DFT results

r2SCAN with spin–orbit coupling gives electrons in TeO3 in C2/m a thermoelectric power (TEP) at 600 K with doping of 1e+18 per cubic centimetre of -488 μV/K, a thermoelectric power (TEP) at 600 K with doping of 1e+19 per cubic centimetre of -293 μV/K and a thermoelectric power (TEP) at 600 K with doping of 1e+20 per cubic centimetre of -121 μV/K.

SCAN predicts that tetragonal InTe in I4/mcm (+1.6% uniaxial strain along [001]) has an E_onset (α = 10 μm⁻¹) of 1.814 eV, a R at 589 nm of 43.55 %, a 589 nm refractive index of 4.706, an optical extinction coefficient at a wavelength of 589 nm of 0.889, a 193 nm refractive index of 0.994 and an optical extinction coefficient at a wavelength of 193 nm of 2.160.

r2SCAN+U predicts that monoclinic Ca2GaMoO6 in P21/c has a bulk elastic modulus of 180 GPa.

r2SCAN with spin–orbit coupling gives holes in the valence band of hexagonal SmCuPb in P63mc (remark: The undoped crystal's own electrons and holes change the coefficient by 10 μV/K or more up to 10²⁰ per cm³ at 300 K, up to 10²⁰ at 600 K and up to 10²¹ at 900 K, and the second set's often at heavier doping and lower temperature too. Those values, of which some even have their sign reversed, hang on the overlap, and on giving electrons and holes the same relaxation time. r2SCAN can close a real gap. In the DFT code and without spin-orbit coupling, HSE06 gives these bands no gap) a thermoelectric power (TEP) at 300 K with doping of 1e+18 per cubic centimetre of -20 μV/K, a thermoelectric power (TEP) at 300 K with doping of 1e+19 per cubic centimetre of -20 μV/K, a thermoelectric power (TEP) at 300 K with doping of 1e+20 per cubic centimetre of -19 μV/K and a thermoelectric power (TEP) at 300 K with doping of 1e+21 per cubic centimetre of 5 μV/K.